1. wurtzite-derived beryllium silicon nitride: AMSET without the carriers' screening of phonons (r2SCAN's bands fitted to HSE06's, with spin-orbit coupling) ratio of POP to total scattering rate for holes in the pristine crystal at T = 600 K 89 %, AMSET p-type PF_best/PF_worst at 600 K and the optimal doping for the best axis 1.3, maximum p-type power factor along the best axis at 600 K from AMSET 12.1 μW/(cm K²), AMSET electrical conductivity at 600 K for a hole concentration of 10¹⁹ cm⁻³ 9 S/cm, AMSET-calculated mobility at 600 K for a hole concentration of 10¹⁹ cm⁻³ 6 cm²/(V s)
2. 1T-stannic selenide, temperature: 600, carriers: holes, doping: 19: r²SCAN ratio of POP to total scattering rate for holes in the pristine crystal at T = 600 K 83 %, Fröhlich scattering rate for holes in the pristine material at 600 K 166.9 per ps, AMSET electrical conductivity at 600 K for a hole concentration of 10¹⁹ cm⁻³ 17 S/cm, hole deformation potential Ξh 2.8 eV, high-frequency dielectric constant used as input to AMSET 9.2
3. MgCdTeSe (R3m, rhombohedral): AMSET without the carriers' screening of phonons (r2SCAN's bands fitted to HSE06's, with spin-orbit coupling) ratio of POP to total scattering rate for holes in the pristine crystal at T = 600 K 93 %, AMSET p-type PF_best/PF_worst at 600 K and the optimal doping for the best axis 87.0, maximum p-type power factor along the best axis at 600 K from AMSET 8.7 μW/(cm K²), AMSET electrical conductivity at 600 K for a hole concentration of 10¹⁹ cm⁻³ 33 S/cm, AMSET-calculated mobility at 600 K for a hole concentration of 10¹⁹ cm⁻³ 20 cm²/(V s)